crystal  space group  system  method  remark  result  experiment
PbS  No. 139  -  DFT (LDA)  doubtful: it includes the strain energy of another functional's geometry  E_form -0.51 eV atom⁻¹  PbS (cubic, Fm-3m): formation enthalpy -98.3 kJ/mol (298 K)
MgTiN2  Pnma  at 300 K  DFT-r2SCAN  -  ω at 50% κph accumulation 91 cm-1; ω at 90% κph accumulation 276 cm-1  -
CsRu₂O₈  No. 166  -  DFT-r2SCAN  -  average Bader volume of Cs 33.0 Å3; average Bader volume of Ru 11.5 Å3; average Bader volume of O 17.9 Å3  -
K₂TlUCl₆  No. 12  -  DFT-HSE06  -  highest U on-site moment magnitude within atom-centered spheres 2.72 Bohr magnetons  -